First-principles data

- rhombohedral ZnIr2Y4 (space group #166): DFT-r2SCAN interband ε_2 averaged over 800–2500 nm 24
- orthorhombic Al2GaRh2NiTi3 (space group #38): DFT-r2SCAN interband ε_2 averaged over 800–2500 nm 41
- monoclinic RuNi6W2 (space group #12): DFT-r2SCAN interband ε_2 averaged over 800–2500 nm 62
- CaAuZn2Si (space group I4mm): DFT-r2SCAN interband ε_2 averaged over 800–2500 nm 8.9
- tetragonal Rh2TaTi (space group #123): DFT-r2SCAN interband ε_2 averaged over 800–2500 nm 44
- orthorhombic AuPtSc2 (space group #26): DFT-r2SCAN interband ε_2 averaged over 800–2500 nm 36
- monoclinic InAu6Ag2 (space group #12): DFT-r2SCAN interband ε_2 averaged over 800–2500 nm 30
- cubic AuSr3Ba (space group #221): DFT-r2SCAN interband ε_2 averaged over 800–2500 nm 27
- Sc4Ir3Pt (space group R-3m): DFT-r2SCAN interband ε_2 averaged over 800–2500 nm 32
- monoclinic Zr2Hf2C3 (space group #12): DFT-r2SCAN interband ε_2 averaged over 800–2500 nm 16
- hexagonal Au5Eu (space group #191): DFT-r2SCAN interband ε_2 averaged over 800–2500 nm 27
- monoclinic RhGe2 (space group #12): DFT-r2SCAN interband ε_2 averaged over 800–2500 nm 22
- orthorhombic CoScSi2 (space group #71): DFT-r2SCAN interband ε_2 averaged over 800–2500 nm 27
- tetragonal W2YSi2C (space group #123): DFT-r2SCAN interband ε_2 averaged over 800–2500 nm 28
- tetragonal PdSrLiP2 (space group #119): DFT-r2SCAN interband ε_2 averaged over 800–2500 nm 5.8
- tetragonal Pt4Pd2Y2B (space group #139): DFT-r2SCAN interband ε_2 averaged over 800–2500 nm 31
- tetragonal Ga7Sr2Ge (space group #115): DFT-r2SCAN interband ε_2 averaged over 800–2500 nm 26
- Sc2Rh5Sb (space group Pbam): DFT-r2SCAN interband ε_2 averaged over 800–2500 nm 32
- trigonal ordered Hf0.25Ti0.75Sb0.5As0.5 (space group #156): DFT-r2SCAN interband ε_2 averaged over 800–2500 nm 33
- Zr3Ir2CuAl3 (space group P-62m): DFT-r2SCAN interband ε_2 averaged over 800–2500 nm 36
- trigonal Zn2MgSrGe2 (space group #164): DFT-r2SCAN interband ε_2 averaged over 800–2500 nm 13
- tetragonal Ru2MgB2 (space group #127): DFT-r2SCAN interband ε_2 averaged over 800–2500 nm 31
- hexagonal Ga9Mn2Ca (space group #191): DFT-r2SCAN interband ε_2 averaged over 800–2500 nm 41
- monoclinic Zn3Pd4Ti2 (space group #12): DFT-r2SCAN interband ε_2 averaged over 800–2500 nm 39
- rhombohedral Al7Ag2Y2Sr (space group #166): DFT-r2SCAN interband ε_2 averaged over 800–2500 nm 30
- tetragonal CoMn2Ti3 (space group #123): DFT-r2SCAN interband ε_2 averaged over 800–2500 nm 32
- hexagonal AuSc3C (space group #174): DFT-r2SCAN interband ε_2 averaged over 800–2500 nm 23
- monoclinic SnZnPt6Ba2 (space group #12): DFT-r2SCAN interband ε_2 averaged over 800–2500 nm 26
- orthorhombic Rh3BaBAs (space group #63): DFT-r2SCAN interband ε_2 averaged over 800–2500 nm 23
- Ag9ZnGa2 (space group P4/mmm): DFT-r2SCAN interband ε_2 averaged over 800–2500 nm 32
- orthorhombic SnInNb6 (space group #38): DFT-r2SCAN interband ε_2 averaged over 800–2500 nm 49
- rhombohedral PtIrCo2 (space group #166): DFT-r2SCAN interband ε_2 averaged over 800–2500 nm 56